r²SCAN gives ZnBeSe2 [Pna21] a B/G of 1.76, a speed of sound (longitudinal) of 5.08 km/s, a speed of sound (transverse waves) of 2.89 km/s, an average speed of sound of 3.21 km/s, a T_Debye of 354 K and a minimum phonon thermal conductivity of 0.83 W/(m·K).
r²SCAN predicts that Hf3ZrSb2As2 [P3m1] (remark: metallic, and in good metals electrons carry most of the heat) has a B/G of 1.85, a speed of sound (longitudinal) of 4.59 km/s, a speed of sound (transverse waves) of 2.57 km/s, an average speed of sound of 2.86 km/s, a T_Debye of 305 K and a minimum phonon thermal conductivity of 0.69 W/(m·K).
r²SCAN gives KBS4O14 [Cc] a B/G of 1.81, a speed of sound (longitudinal) of 3.08 km/s, a speed of sound (transverse waves) of 1.73 km/s, an average speed of sound of 1.93 km/s, a T_Debye of 235 K and a minimum phonon thermal conductivity of 0.61 W/(m·K).
r²SCAN predicts that ThAu2In [Fm-3m] (remark: metallic, and in good metals electrons carry most of the heat) has a B/G of 5.18, a speed of sound (longitudinal) of 3.21 km/s, a speed of sound (transverse waves) of 1.26 km/s, an average speed of sound of 1.43 km/s, a T_Debye of 150 K and a minimum phonon thermal conductivity of 0.40 W/(m·K).
r²SCAN predicts that CuScSnS4 [Imma] has a B/G of 2.19, a speed of sound (longitudinal) of 5.57 km/s, a speed of sound (transverse waves) of 2.97 km/s, an average speed of sound of 3.32 km/s, a T_Debye of 362 K and a minimum phonon thermal conductivity of 0.86 W/(m·K).
r²SCAN predicts that YMgGa6 [P4/mmm] (remark: metallic, and in good metals electrons carry most of the heat) has a B/G of 3.19, a speed of sound (longitudinal) of 3.99 km/s, a speed of sound (transverse waves) of 1.87 km/s, an average speed of sound of 2.11 km/s, a T_Debye of 238 K and a minimum phonon thermal conductivity of 0.62 W/(m·K).
r²SCAN predicts that UNi2Si2 [I4/mmm] (remark: metallic, and in good metals electrons carry most of the heat) has a B/G of 1.93, a speed of sound (longitudinal) of 5.21 km/s, a speed of sound (transverse waves) of 2.88 km/s, an average speed of sound of 3.21 km/s, a T_Debye of 389 K and a minimum phonon thermal conductivity of 1.0 W/(m·K).
r²SCAN gives Cu2MgSn3S8 [R-3m] a B/G of 1.94, a speed of sound (longitudinal) of 5.22 km/s, a speed of sound (transverse waves) of 2.89 km/s, an average speed of sound of 3.22 km/s, a T_Debye of 351 K and a minimum phonon thermal conductivity of 0.82 W/(m·K).
r²SCAN gives Li2MoO3(TeO3) [P21/c] a B/G of 1.73, a speed of sound (longitudinal) of 4.61 km/s, a speed of sound (transverse waves) of 2.63 km/s, an average speed of sound of 2.93 km/s, a T_Debye of 378 K and a minimum phonon thermal conductivity of 1.0 W/(m·K).
r²SCAN gives Zr3Co2Pd [P4/mmm] (remark: metallic, and in good metals electrons carry most of the heat) a B/G of 2.74, a speed of sound (longitudinal) of 5.04 km/s, a speed of sound (transverse waves) of 2.50 km/s, an average speed of sound of 2.80 km/s, a T_Debye of 323 K and a minimum phonon thermal conductivity of 0.84 W/(m·K).
r²SCAN gives Ni4IrCu [C2/m] (remark: metallic, and in good metals electrons carry most of the heat) a B/G of 2.31, a speed of sound (longitudinal) of 5.48 km/s, a speed of sound (transverse waves) of 2.87 km/s, an average speed of sound of 3.21 km/s, a T_Debye of 425 K and a minimum phonon thermal conductivity of 1.2 W/(m·K).
r²SCAN predicts that LaF3 [Pmmn] has a B/G of 2.61, a speed of sound (longitudinal) of 4.37 km/s, a speed of sound (transverse waves) of 2.20 km/s, an average speed of sound of 2.47 km/s, a T_Debye of 315 K and a minimum phonon thermal conductivity of 0.90 W/(m·K). In experiments on LaF3 (hexagonal, P-3c1), the Debye temperature is 392 K.
r²SCAN predicts that SrMg2InGa [I4mm] (remark: metallic, and in good metals electrons carry most of the heat) has a B/G of 1.66, a speed of sound (longitudinal) of 4.28 km/s, a speed of sound (transverse waves) of 2.47 km/s, an average speed of sound of 2.74 km/s, a T_Debye of 276 K and a minimum phonon thermal conductivity of 0.58 W/(m·K).
r²SCAN predicts that Y4GeAs2Se [P2/m] (remark: metallic, and in good metals electrons carry most of the heat) has a B/G of 1.50, a speed of sound (longitudinal) of 5.16 km/s, a speed of sound (transverse waves) of 3.06 km/s, an average speed of sound of 3.39 km/s, a T_Debye of 346 K and a minimum phonon thermal conductivity of 0.74 W/(m·K).
r²SCAN predicts that Ti5Ru6Sb [Immm] (remark: metallic, and in good metals electrons carry most of the heat) has a B/G of 1.86, a speed of sound (longitudinal) of 6.59 km/s, a speed of sound (transverse waves) of 3.68 km/s, an average speed of sound of 4.10 km/s, a T_Debye of 498 K and a minimum phonon thermal conductivity of 1.3 W/(m·K).
r²SCAN predicts that YReB4 [Pbam] (remark: metallic, and in good metals electrons carry most of the heat) has a B/G of 1.17, a speed of sound (longitudinal) of 7.74 km/s, a speed of sound (transverse waves) of 4.89 km/s, an average speed of sound of 5.38 km/s, a T_Debye of 735 K and a minimum phonon thermal conductivity of 2.1 W/(m·K).
r²SCAN gives CaCu2Zn4 [I4/mmm] (remark: metallic, and in good metals electrons carry most of the heat) a B/G of 2.04, a speed of sound (longitudinal) of 4.67 km/s, a speed of sound (transverse waves) of 2.54 km/s, an average speed of sound of 2.84 km/s, a T_Debye of 341 K and a minimum phonon thermal conductivity of 0.88 W/(m·K).
r²SCAN+rVV10 predicts that MgGeTe2 [R-3m] has a B/G of 1.60, a speed of sound (longitudinal) of 4.19 km/s, a speed of sound (transverse waves) of 2.45 km/s, an average speed of sound of 2.71 km/s, a T_Debye of 271 K and a minimum phonon thermal conductivity of 0.57 W/(m·K).
r²SCAN predicts that La2GeB2O8 [Pbcn] has a B/G of 2.03, a speed of sound (longitudinal) of 6.38 km/s, a speed of sound (transverse waves) of 3.48 km/s, an average speed of sound of 3.88 km/s, a T_Debye of 508 K and a minimum phonon thermal conductivity of 1.4 W/(m·K).
r²SCAN gives Zr3Mn2Ga [P4/mmm] (remark: metallic, and in good metals electrons carry most of the heat) a B/G of 1.79, a speed of sound (longitudinal) of 4.97 km/s, a speed of sound (transverse waves) of 2.81 km/s, an average speed of sound of 3.13 km/s, a T_Debye of 350 K and a minimum phonon thermal conductivity of 0.83 W/(m·K).
r²SCAN gives orthorhombic MnAl6 (remark: metallic, and in good metals electrons carry most of the heat) a B/G of 1.32, a speed of sound (longitudinal) of 7.35 km/s, a speed of sound (transverse waves) of 4.52 km/s, an average speed of sound of 4.98 km/s, a T_Debye of 599 K and a minimum phonon thermal conductivity of 1.5 W/(m·K).
r²SCAN+rVV10 gives C12H25Cl3CuN4 [R3] a B/G of 2.09, a speed of sound (longitudinal) of 4.44 km/s, a speed of sound (transverse waves) of 2.40 km/s, an average speed of sound of 2.68 km/s, a T_Debye of 391 K and a minimum phonon thermal conductivity of 1.2 W/(m·K).
r²SCAN gives K6Na15Tl18H [Pm-3] a B/G of 1.40, a speed of sound (longitudinal) of 2.45 km/s, a speed of sound (transverse waves) of 1.49 km/s, an average speed of sound of 1.64 km/s, a T_Debye of 157 K and a minimum phonon thermal conductivity of 0.31 W/(m·K).
r²SCAN gives ordered LaCuSn0.5Si0.5 [P-6m2] (remark: metallic, and in good metals electrons carry most of the heat) a B/G of 2.02, a speed of sound (longitudinal) of 4.44 km/s, a speed of sound (transverse waves) of 2.42 km/s, an average speed of sound of 2.70 km/s, a T_Debye of 281 K and a minimum phonon thermal conductivity of 0.63 W/(m·K).
r²SCAN predicts that Ru5GaGe4 [P4/mmm] (remark: metallic, and in good metals electrons carry most of the heat) has a B/G of 3.52, a speed of sound (longitudinal) of 5.50 km/s, a speed of sound (transverse waves) of 2.49 km/s, an average speed of sound of 2.81 km/s, a T_Debye of 351 K and a minimum phonon thermal conductivity of 1.0 W/(m·K).
r²SCAN predicts that CrAu7 [Fm-3m] (remark: metallic, and in good metals electrons carry most of the heat) has a B/G of 5.67, a speed of sound (longitudinal) of 3.25 km/s, a speed of sound (transverse waves) of 1.23 km/s, an average speed of sound of 1.39 km/s, a T_Debye of 160 K and a minimum phonon thermal conductivity of 0.47 W/(m·K).
r²SCAN+rVV10 gives CuCrSnTe4 [Imma] (remark: metallic, and in good metals electrons carry most of the heat) a B/G of 2.52, a speed of sound (longitudinal) of 3.72 km/s, a speed of sound (transverse waves) of 1.90 km/s, an average speed of sound of 2.12 km/s, a T_Debye of 210 K and a minimum phonon thermal conductivity of 0.46 W/(m·K).
r²SCAN predicts that MgTi2NiIr2Al2 [P-4m2] has a B/G of 2.09, a speed of sound (longitudinal) of 5.75 km/s, a speed of sound (transverse waves) of 3.11 km/s, an average speed of sound of 3.47 km/s, a T_Debye of 426 K and a minimum phonon thermal conductivity of 1.1 W/(m·K).
r²SCAN predicts that PuRuB4 [Cmmm] (remark: metallic, and in good metals electrons carry most of the heat) has a B/G of 1.19, a speed of sound (longitudinal) of 6.83 km/s, a speed of sound (transverse waves) of 4.30 km/s, an average speed of sound of 4.73 km/s, a T_Debye of 648 K and a minimum phonon thermal conductivity of 1.8 W/(m·K).
r²SCAN predicts that DyCo12B6 [R-3m] (remark: metallic, and in good metals electrons carry most of the heat) has a B/G of 1.85, a speed of sound (longitudinal) of 6.68 km/s, a speed of sound (transverse waves) of 3.74 km/s, an average speed of sound of 4.17 km/s, a T_Debye of 581 K and a minimum phonon thermal conductivity of 1.7 W/(m·K).
r²SCAN gives FeIr2Al3 [P4/mmm] (remark: metallic, and in good metals electrons carry most of the heat) a B/G of 1.61, a speed of sound (longitudinal) of 6.15 km/s, a speed of sound (transverse waves) of 3.59 km/s, an average speed of sound of 3.98 km/s, a T_Debye of 507 K and a minimum phonon thermal conductivity of 1.4 W/(m·K).
r²SCAN+rVV10 predicts that La6PtP2Se3 [C2/m] (remark: metallic, and in good metals electrons carry most of the heat) has a B/G of 2.10, a speed of sound (longitudinal) of 4.25 km/s, a speed of sound (transverse waves) of 2.29 km/s, an average speed of sound of 2.56 km/s, a T_Debye of 251 K and a minimum phonon thermal conductivity of 0.53 W/(m·K).